First-principles data

Q: What does LDA give for Ga₃BAs₄ (space group P4̄3m)?
A: The volume of the unit cell is 158.4 Å³ and the number of formula units Z is 1.

Q: What does GGA-PBEsol give for N-melilite La₂Si₃N₄O₃?
A: The volume of the unit cell is 307.7 Å³ and the number of atoms in the cell is 24.

Q: What does vdW-DF-C09 give for marcasite-type ruthenium diantimonide (space group Pnnm)?
A: The volume of the unit cell (6 atoms) is 129.9 Å³.

Task: estimate the r²SCAN result for Sc3CuIn3Si2 (space group P-62m).
Answer: volume of the unit cell (9 atoms) 172.5 Å³

Task: estimate the GGA-PBEsol result for SrPtAs₂ (space group Cmcm).
Answer: volume of the unit cell 345.8 Å³, number of atoms in the cell 16 and volume per atom 21.61 Å³

Task: estimate the r²SCAN+rVV10 result for CsYHgSe3 (space group Cmcm).
Answer: volume of the unit cell 742.6 Å³, number of formula units Z 4 and volume per atom 30.94 Å³

Q: What does r²SCAN give for rock-salt indium phosphide (space group Fm3̄m)?
A: The volume of the unit cell (8 atoms) is 165.9 Å³.

Q: What does r²SCAN give for Ca₃ZnGe₃ (space group Imm2)?
A: The volume of the unit cell (14 atoms) is 332.2 Å³ and the volume per atom is 23.73 Å³.